* NdU2Ni9 (space group R-3m): r2SCAN, from the Fermi surface mean plasma frequency 1.65 eV
* Hf2CSe (space group P6_3/mmc): r2SCAN, from the Fermi surface mean plasma frequency 3.21 eV